{"formula": "non-crystalline Si76H24 (ρ = 2.129 g/cm³)", "xc": "r²SCAN with HSE06's shift", "remark": "a learned potential made the glass; this method failed a lab check: refractive index", "n at 633 nm": 3.730}
{"formula": "non-crystalline (ZnO)0.69(Ga2O3)0.086(SnO2)0.161(In2O3)0.063", "xc": "r²SCAN with HSE06's shift", "remark": "a learned potential made the glass", "n at 633 nm": 2.058}
{"formula": "amorphous Si71H16N13 at 2.346 g/cm³", "xc": "r²SCAN with HSE06's shift", "remark": "a learned potential made the glass; this method failed a lab check: refractive index", "n at 633 nm": 3.747}
{"formula": "non-crystalline B59N41 (at.%, ρ = 3.486 g/cm³)", "xc": "r²SCAN with HSE06's shift", "remark": "a learned potential made the glass; this method failed a lab check: refractive index", "n at 633 nm": 2.631}
{"formula": "amorphous In64Si20Zn16 oxide", "xc": "r²SCAN with HSE06's shift", "remark": "a learned potential made the glass", "n at 633 nm": 1.984}
{"formula": "amorphous Si41C31B14N14 at 2.341 g/cm³", "xc": "r²SCAN with HSE06's shift", "remark": "a learned potential made the glass; this method failed a lab check: refractive index", "n at 633 nm": 2.823}
{"formula": "non-crystalline (Al2O3)0.325(ZnO)0.53(SiO2)0.146", "xc": "r²SCAN with HSE06's shift", "remark": "a learned potential made the glass", "n at 633 nm": 1.729}
{"formula": "non-crystalline (ZnO)0.817(Ga2O3)0.13(In2O3)0.053", "xc": "r²SCAN with HSE06's shift", "remark": "a learned potential made the glass", "n at 633 nm": 2.019}
{"formula": "non-crystalline (ZnO)0.58(Ga2O3)0.148(ZrO2)0.237(In2O3)0.036", "xc": "r²SCAN with HSE06's shift", "remark": "a learned potential made the glass", "n at 633 nm": 2.005}
{"formula": "amorphous Zn52In33Si15 oxide", "xc": "r²SCAN with HSE06's shift", "remark": "a learned potential made the glass", "n at 633 nm": 1.972}
{"formula": "amorphous In62Ge25Al8Sn5 oxide", "xc": "r²SCAN with HSE06's shift", "remark": "a learned potential made the glass", "n at 633 nm": 2.004}
{"formula": "non-crystalline Si67N33 (at.%, ρ = 2.565 g/cm³)", "xc": "r²SCAN with HSE06's shift", "remark": "a learned potential made the glass; this method failed a lab check: refractive index", "n at 633 nm": 3.371}
{"formula": "non-crystalline Si56C36H8 (ρ = 2.192 g/cm³)", "xc": "r²SCAN with HSE06's shift", "remark": "a learned potential made the glass; this method failed a lab check: refractive index", "n at 633 nm": 2.947}
{"formula": "amorphous Si59H36O5 at 1.807 g/cm³", "xc": "r²SCAN with HSE06's shift", "remark": "a learned potential made the glass; this method failed a lab check: refractive index", "n at 633 nm": 2.902}
{"formula": "amorphous Ga30Zn29In21Al20 oxide", "xc": "r²SCAN with HSE06's shift", "remark": "a learned potential made the glass", "n at 633 nm": 1.921}
{"formula": "non-crystalline (In2O3)0.227(ZnO)0.454(MgO)0.319", "xc": "r²SCAN with HSE06's shift", "remark": "a learned potential made the glass", "n at 633 nm": 2.021}
{"formula": "non-crystalline (ZnO)0.575(GeO2)0.32(In2O3)0.105", "xc": "r²SCAN with HSE06's shift", "remark": "a learned potential made the glass", "n at 633 nm": 1.946}
{"formula": "non-crystalline (Ga2O3)0.418(SnO2)0.582", "xc": "r²SCAN with HSE06's shift", "remark": "a learned potential made the glass", "n at 633 nm": 1.992}
{"formula": "non-crystalline (Ga2O3)0.195(SnO2)0.376(In2O3)0.148(ZnO)0.282", "xc": "r²SCAN with HSE06's shift", "remark": "a learned potential made the glass", "n at 633 nm": 2.033}
{"formula": "amorphous In83Hf17 oxide", "xc": "r²SCAN with HSE06's shift", "remark": "a learned potential made the glass", "n at 633 nm": 2.093}